Computed values

Sr<sub>2</sub>HfGeO<sub>6</sub> [I4/m], (0 0 1) face
functional: r²SCAN
remark: from the mean of two faces 2.0 eV apart; about 1.9 eV more on a face of like energy
CBM depth below vacuum (semi-local functional): -0.10 eV
surface ionisation energy I at the semilocal level: 5.15 eV

zinc-blende iron monocarbide, (1 1 0) face
functional: r²SCAN+rVV10
remark: a learned potential puts a cut that couldn't be used 0.29 J/m² lower
CBM depth below vacuum (semi-local functional): 5.11 eV
surface ionisation energy I at the semilocal level: 5.79 eV

Sr<sub>3</sub>Sc<sub>2</sub>O<sub>6</sub> [I4/mmm], (0 0 1) face
functional: r²SCAN+rVV10
remark: about 0.5 eV more on a face of like energy
CBM depth below vacuum (semi-local functional): 1.70 eV
surface ionisation energy I at the semilocal level: 4.67 eV

NaLiTe [Pnma], (1 0 0) face
functional: r²SCAN+rVV10
remark: about 0.9 eV more on a face of like energy
CBM depth below vacuum (semi-local functional): 0.52 eV
surface ionisation energy I at the semilocal level: 3.62 eV

Ag<sub>2</sub>CdSiTe<sub>3</sub>S [Cm], (2 2 1) face
functional: r²SCAN+rVV10
remark: a learned potential puts a cut that couldn't be used 0.07 J/m² lower
CBM depth below vacuum (semi-local functional): 4.34 eV
surface ionisation energy I at the semilocal level: 5.16 eV

Ag2HgSnTe2S2 [C2], (100) surface
functional: r²SCAN+rVV10
CBM depth below vacuum (semi-local functional): 4.79 eV
surface ionisation energy I at the semilocal level: 5.01 eV